Computed values

r2SCAN meta-GGA gives Ba$_8$PSn$_2$ in No. 12 a cell volume per atom of 44 Å^3/atom. r2SCAN meta-GGA gives Ti3Cu2O in P4132 a first-neighbor distance r(Ti–O) of 2.10 Å and a Cu–Cu nearest-neighbor distance of 2.48 Å. DFT-LDA predicts that Ga$_2$Mg$_2$S$_2$Se$_3$ in No. 164 has a harmonic mean of the directional hole effective masses of 0.466 m_0. r2SCAN+rVV10 gives zirconium digermanide (010) on a tin(IV) fluoride (001) substrate a shortest nearest-neighbor distance across the interface of 1.90 Å and a potential step due to the interface dipole of -3.27 eV. r2SCAN meta-GGA predicts that HfMg$_3$N$_6$Zr$_2$ in No. 12 has a Pugh's ductility index (B/G) of 1.40, a longitudinal sound velocity of 7.71 km/s, a shear sound velocity of 4.66 km/s, a Debye-averaged speed of sound of 5.15 km/s, a Debye characteristic temperature of 682 K and a minimum phonon thermal conductivity of 1.9 W/m·K. HSE06 hybrid DFT predicts that Ti2Au2AlIn in P-4m2 has a calculated electronic band gap of 0.9 eV. r2SCAN meta-GGA gives Co$_6$Sc$_5$Ta in No. 71 a magnetic moment of 0.2 Bohr magnetons per atom. r2SCAN meta-GGA gives AgHoS$_2$ in No. 96 an electron effective mass in the ab plane of 0.62 m_0 and an electron effective mass m$_e$* along the c direction of 0.59 m_0. r2SCAN meta-GGA predicts that Co$_2$Sc$_2$Sn in No. 65 has an electron occupation of the 3d subshell per scandium atom of 1.9, a centre of gravity of the occupied Sc 3d states with respect to the Fermi energy of -2.09 eV, an electron occupation of the 3d subshell per cobalt atom of 7.9, a centre of gravity of the occupied Co 3d states with respect to the Fermi energy of -2.18 eV, an electron occupation of the 5s subshell per tin atom of 1.5 and a centre of gravity of the occupied Sn 5s states with respect to the Fermi energy of -7.81 eV. r2SCAN meta-GGA predicts that Ga$_2$MnPt$_2$Ti in No. 164 has a shear elastic modulus of 55.8 GPa, an elastic modulus (E) of 150 GPa, a Poisson ratio of 0.34, a density ρ of 11.6 g/cc, a bulk modulus of 153 GPa and an A^U of 0.76. r2SCAN meta-GGA predicts that CoNi in Pnma has a calculated electronic band gap of 0.0 eV. r2SCAN meta-GGA predicts that As$_{12}$CeOs$_4$ in No. 204 has a V$_{zz}$ at the Ce nucleus of 0.00 ×10²¹ V/m², a V$_{zz}$ at the As nucleus of -14.8 ×10²¹ V/m², an electric field gradient asymmetry η at the arsenic nucleus of 0.44, an unsigned quadrupole coupling constant (QCC) of As of 111 MHz and a highest As NQR frequency of 57.4 MHz. PET-OMat-S (machine-learned potential) gives CaPt$_2$Y in No. 123 (uniaxial strain ε = +0.75% along [001]) (remark: without LO-TO splitting) a highest Γ-point phonon frequency of 219 cm-1. the RPA on a second structure type (on r2SCAN's orbitals) gives wurtzite LaN in No. 186 a random phase approximation (RPA) energy difference, rocksalt (RS) minus this structure of -57 meV atom⁻¹. r2SCAN meta-GGA predicts that IrRh$_9$V$_2$ in No. 123 has a N_3d(E$_F$) of V in states/(eV·V atom) of 1.06, a N_4d(E$_F$) of Rh in states/(eV·Rh atom) of 0.77 and a N_5d(E$_F$) of Ir in states/(eV·Ir atom) of 1.92. vdW-DF3-opt2 predicts that Nb$_3$Se$_2$ in No. 139 has a cell volume per atom of 19 Å^3/atom.